1. LiSrAlF6 in P-31c: r²SCAN cell volume 228.2 Å³, number of formula units Z 2
2. beta-Sn in I41/amd: r²SCAN cell volume 110.3 Å³, number of atoms in the cell 4